First-principles data

| Formula | Symmetry | System | Functional | Remark | Result | observed |
|---|---|---|---|---|---|---|
| MgZnSn2O6 | R3 | - | DFT-HSE06 | - | crystal density 6.198 g/cm³; mean NN distance 2.032 Å; lattice constant a 5.273 Å; unit-cell edge length c 14.13 Å; mean distance between the magnesium site and the 6 closest atoms 2.127 Å | - |
| ordered AuGa₀.₂₅Al₀.₇₅ | #123 | - | DFT-r2SCAN | - | crystal density 11.83 g/cm³; mean NN distance 2.763 Å; lattice constant a 4.356 Å; unit-cell edge length c 6.944 Å; mean distance between the gold site and the 8 closest atoms 2.786 Å | - |
| B1 BaO | - | - | DFT-r2SCAN | - | crystal density 5.98 g/cm³; energy above the convex hull of competing phases -511 meV per atom; cohesive energy (E_coh) 5.20 eV/atom | density = 5.992 g/cm³, cohesive energy = 241 kcal/mol (298 K) |
| Ba3ScRhBi4 | Amm2 | no spin | DFT-r2SCAN | - | crystal density 7.53 g/cm³; cohesive energy (E_coh) 3.65 eV/atom; DOS(E_F) 0.401 per eV per atom | - |
| SnAu₂CaSe₄ | #23 | - | r²SCAN+rVV10 | elastically unstable | crystal density 6.65 g/cm³ | - |
| a-Zr₅₇Co₄₃ | - | - | DFT-r2SCAN | a learned potential made the glass | mass per unit volume 7.389 g/cm³; ⟨CN⟩ 12.273; mean bond length 2.927 Å; energy of formation from the elements -0.091 eV/atom | - |
| Cr₉Te | #164 | - | r²SCAN+rVV10 | - | crystal density 6.54 g/cm³; energy above the convex hull of competing phases 99 meV per atom; cohesive energy (E_coh) 3.60 eV/atom; DOS(E_F) 0.42 per eV per atom | - |
| Ti7Si3 | Im-3m | - | DFT-r2SCAN | - | crystal density 4.16 g/cm³; energy above the convex hull of competing phases 242 meV per atom; cohesive energy (E_coh) 5.08 eV/atom; DOS(E_F) 0.69 per eV per atom | - |
| AlGaIn₂Se₄ | #82 | - | DFT-HSE06 | - | crystal density 4.727 g/cm³; mean NN distance 2.608 Å; lattice constant a 7.245 Å; unit-cell edge length c 8.596 Å; mean distance between the selenium site and the 2 closest atoms 2.409 Å | - |
| M-fergusonite TaDyO₄ | - | - | DFT-r2SCAN | - | crystal density 9.22 g/cm³; energy above the convex hull of competing phases 5 meV per atom | - |
| a-Fe₆₉P₁₄Nb₁₂Co₅ | - | - | DFT-r2SCAN | a learned potential made the glass | mass per unit volume 7.544 g/cm³; ⟨CN⟩ 12.48; mean bond length 2.620 Å; energy of formation from the elements -0.080 eV/atom | - |
| orthorhombic perovskite ZrCaS₃ | - | - | r²SCAN+rVV10 | - | crystal density 3.43 g/cm³; energy above the convex hull of competing phases 19 meV per atom; cohesive energy (E_coh) 5.54 eV/atom | - |
| Zn₃CuMg | #1 | - | DFT-PBEsol | - | crystal density 6.52 g/cm³; DOS(E_F) 0.26 per eV per atom | - |
| PbBi₂SnO₆ | #146 | - | DFT-PBEsol | - | crystal density 8.811 g/cm³; mean NN distance 2.173 Å; lattice constant a 5.954 Å; unit-cell edge length c 30.93 Å; mean distance between the tin site and the 6 closest atoms 2.104 Å | - |
| PbAlPd₂ | #14 | - | DFT-r2SCAN | - | crystal density 10.12 g/cm³; mean NN distance 2.581 Å; lattice constant a 7.328 Å; lattice parameter b 6.618 Å; unit-cell edge length c 6.053 Å; conventional-cell β 90.45 deg | - |
| CaSe₂ | #129 | - | DFT-r2SCAN | - | crystal density 4.56 g/cm³; cohesive energy (E_coh) 3.67 eV/atom; DOS(E_F) 0.673 per eV per atom | - |